Simulation summary

HSE06 gives a Zn-on-Se antisite defect (Zn_Se) in MgZn2Se3 (magnesium zinc selenide) [No. 9] (Wyckoff position 4a (0.37, 0.24, 0.63)) (remark: further charges may be stable) an E(2+/+) - E_VBM of 1.62 eV, an E_CBM - E(2+/+) of 1.17 eV, an E(+/0) - E_VBM of 1.71 eV, a donor ionization energy (+/0) of 1.07 eV, an acceptor ionization energy (0/-) of 2.56 eV and an E_CBM - E(0/-) of 0.22 eV.

r²SCAN with HSE06 band edges predicts that the O self-interstitial (O_i) in delafossite AgAlO2 [No. 166] (remark: further charges may be stable) has an acceptor ionization energy (0/-) of 2.28 eV, an E_CBM - E(0/-) of 0.52 eV, an E(-/2-) - E_VBM of 2.33 eV and an E_CBM - E(-/2-) of 0.48 eV.

r2SCAN predicts that Nb on W's site in amorphous WO3 (mean over sites) (remark: the same calculation in HSE06 failed its lab check; a learned potential made the glass) has an acceptor ionization energy (0/-) of 0.48 eV, an E(-/2-) - E_VBM of 2.69 eV, an E(2-/3-) - E_VBM of 2.89 eV and an E(-/3-) - E_VBM of 2.79 eV.

HSE06 predicts that Mg on Sc's site in YSc2N3 [P-3m1] has an acceptor ionization energy (0/-) of 0.00 eV and an E_CBM - E(0/-) of 0.91 eV.

HSE06 gives the Pr self-interstitial (Pr_i) in PrOBr [No. 129] (remark: 4f levels left out) an acceptor ionization energy (0/-) of 4.75 eV, an E_CBM - E(0/-) of 0.78 eV, an E(-/2-) - E_VBM of 5.35 eV and an E_CBM - E(-/2-) of 0.18 eV.

r²SCAN with HSE06 band edges gives a vacant Ba site (Va_Ba) in Ba2CaTeO6 [No. 225] (remark: further charges may be stable) an E(-/2-) - E_VBM of 1.03 eV and an E_CBM - E(-/2-) of 4.19 eV.

DD-RSH-CAM predicts that a vacant O site (Va_O) in K7BaY2B15O30 [No. 155] (remark: further charges may be stable) has an E(2+/0) - E_VBM of 5.11 eV and an E_CBM - E(2+/0) of 3.96 eV.

r²SCAN with HSE06 band edges predicts that a vacant N site (Va_N) in zincblende GaN has an E(3+/2+) - E_VBM of 0.14 eV, an E_CBM - E(3+/2+) of 2.87 eV, an E(2+/+) - E_VBM of 0.29 eV, an E_CBM - E(2+/+) of 2.71 eV, an E(+/0) - E_VBM of 2.82 eV and a donor ionization energy (+/0) of 0.18 eV.

HSE06 predicts that Ba-site La (La_Ba) in BaMgTe2 (barium magnesium telluride) [No. 62] has an E(+/0) - E_VBM of 1.93 eV and a donor ionization energy (+/0) of 0.02 eV.

r2SCAN gives a defect pair of Si-site Hf and Si-site Hf (Hf_Si–Hf_Si) in β-Si3N4 (remark: some electrons of Hf_Si–Hf_Si(-3) may be the host's own) an E(2-/3-) - E_VBM of 4.94 eV.

r²SCAN+rVV10 with HSE06 band edges predicts that a Tb-on-Cs antisite defect (Tb_Cs) in Cs3Tb2DyS6 (cesium terbium dysprosium sulfide) [No. 12] (4g site at (0, 0.33, 0)) (remark: further charges may be stable; 4f levels left out) has an E(2+/+) - E_VBM of 2.37 eV and an E_CBM - E(2+/+) of 0.63 eV.

HSE06 predicts that B on Ge's site in zinc-blende GeSi [F-43m] has an acceptor ionization energy (0/-) of 0.03 eV.

HSE06 gives the Cu self-interstitial (Cu_i) in KCuS (potassium copper sulfide) [No. 62] an E(+/0) - E_VBM of 2.34 eV, a donor ionization energy (+/0) of 0.60 eV, an acceptor ionization energy (0/-) of 2.57 eV and an E_CBM - E(0/-) of 0.37 eV.

HSE06 predicts that N vacancy in YAl7N8 [Cm] (site 2a at 0.7 0 0.01) (remark: further charges may be stable) has an E(3+/2+) - E_VBM of 1.27 eV, an E_CBM - E(3+/2+) of 3.26 eV, an E(2+/+) - E_VBM of 1.39 eV, an E_CBM - E(2+/+) of 3.14 eV, an E(+/0) - E_VBM of 3.98 eV and a donor ionization energy (+/0) of 0.55 eV.

r²SCAN with HSE06 band edges predicts that a vacant H site (Va_H) in LiCa2C3H [No. 127] has an E(+/0) - E_VBM of 0.45 eV, a donor ionization energy (+/0) of 1.54 eV, an acceptor ionization energy (0/-) of 1.35 eV and an E_CBM - E(0/-) of 0.65 eV.

r2SCAN predicts that a defect pair of N-site O and Al-site B (O_N–B_Al) in w-AlN has an E(+/0) - E_VBM of 4.11 eV and an acceptor ionization energy (0/-) of 4.55 eV.

HSE06 gives the K self-interstitial (K_i) in α-NaFeO2-type KBiS2 an E(+/0) - E_VBM of 2.14 eV and a donor ionization energy (+/0) of 0.00 eV.

r²SCAN with HSE06 band edges predicts that B-site Si (Si_B) in CaB4S7 [No. 31] (at (0.12, 0.67, 0.37) on the 4b Wyckoff position) has an E(+/-) - E_VBM of 2.72 eV and an E_CBM - E(+/-) of 1.05 eV.

HSE06 gives Cl on O's site next to a vacancy of Zn in wurtzite ZnO [P63mc] an E(+/0) - E_VBM of 0.41 eV, a donor ionization energy (+/0) of 2.12 eV, an acceptor ionization energy (0/-) of 0.77 eV and an E_CBM - E(0/-) of 1.76 eV.

DD-RSH-CAM gives a vacant O site (Va_O) in MgGeTeO6 [No. 163] (remark: further charges may be stable) an E(2+/+) - E_VBM of 3.22 eV, an E_CBM - E(2+/+) of 3.37 eV, an E(+/0) - E_VBM of 3.56 eV and a donor ionization energy (+/0) of 3.02 eV.

r²SCAN with HSE06 band edges predicts that Nb vacancy in NbSbO4 [Pna21] (remark: further charges may be stable) has an E(3+/-) - E_VBM of 1.10 eV, an E_CBM - E(3+/-) of 2.63 eV, an E(-/3-) - E_VBM of 1.10 eV, an E_CBM - E(-/3-) of 2.63 eV, an E(3-/5-) - E_VBM of 1.55 eV and an E_CBM - E(3-/5-) of 2.18 eV.

r²SCAN with HSE06 band edges predicts that a N-on-W antisite defect (N_W) in YWN3 (yttrium tungsten nitride) [No. 15] has an acceptor ionization energy (0/-) of 1.23 eV and an E_CBM - E(0/-) of 2.15 eV.

r2SCAN gives Be on Ga's site next to Mg on Ga's site in beta-Ga2O3 [C2/m] (remark: the host may rearrange around Be_Ga–Mg_Ga(+1)) an E(+/0) - E_VBM of -0.11 eV.

HSE06 gives a defect pair of a vacant Mo site and S-site Cl (Va_Mo–Cl_S) in 2H-MoS2 (remark: Cl_S–v_Mo(-3) may not be converged) an E(2-/3-) - E_VBM of 1.42 eV and an E_CBM - E(2-/3-) of 0.02 eV.

r²SCAN with HSE06 band edges predicts that Mg on Er's site in Er2HfS5 [Pnma] (remark: further charges may be stable; 4f levels left out) has an acceptor ionization energy (0/-) of 0.07 eV and an E_CBM - E(0/-) of 2.00 eV.

r²SCAN with HSE06 band edges gives interstitial H in NaAgZnF4 [Imma] an E(+/0) - E_VBM of 2.71 eV, a donor ionization energy (+/0) of 1.06 eV, an acceptor ionization energy (0/-) of 2.85 eV and an E_CBM - E(0/-) of 0.92 eV.

r²SCAN with HSE06 band edges predicts that a vacant As site (Va_As) in ZnGa4As4S [No. 160] (Wyckoff position 3a (0, 0, 0.95)) (remark: further charges may be stable) has an E(3+/+) - E_VBM of 0.08 eV, an E_CBM - E(3+/+) of 1.35 eV, an E(+/-) - E_VBM of 0.67 eV and an E_CBM - E(+/-) of 0.75 eV.

HSE06 gives a Te-on-Cd antisite defect (Te_Cd) in Cd2TeSe [No. 115] (remark: further charges may be stable) an E(2+/+) - E_VBM of 0.23 eV, an E_CBM - E(2+/+) of 1.13 eV, an E(+/0) - E_VBM of 0.49 eV and a donor ionization energy (+/0) of 0.86 eV.

HSE06 gives a vacant O site (Va_O) in Ag3BO3 [No. 167] (remark: further charges may be stable) an E(2+/0) - E_VBM of 1.02 eV and an E_CBM - E(2+/0) of 1.19 eV.

HSE06 gives a Nb-on-Pb antisite defect (Nb_Pb) in Pb2NbO2(SeO3)2Cl [No. 4] (Wyckoff position 2a (0.31, 0.45, 0.52)) (remark: further charges may be stable) an E(3+/2+) - E_VBM of 2.11 eV, an E_CBM - E(3+/2+) of 1.48 eV, an E(2+/+) - E_VBM of 2.58 eV and an E_CBM - E(2+/+) of 1.01 eV.

r²SCAN with HSE06 band edges predicts that a vacant La site (Va_La) in orthorhombic La2TiO5 (crystallographic site 4c, frac. coords. [0.14, 0.25, 0.56]) (remark: further charges may be stable) has an E(-/3-) - E_VBM of 1.55 eV and an E_CBM - E(-/3-) of 3.57 eV.

HSE06 predicts that N-site O (O_N) in PNF2 [No. 36] has an E(+/-) - E_VBM of 3.91 eV and an E_CBM - E(+/-) of 3.75 eV.